Calculated properties

Si5C [P3m1]; BLYP; electronic DOS in a window of about ±0.2 eV centered on the Fermi energy: 0.057 states/eV per atom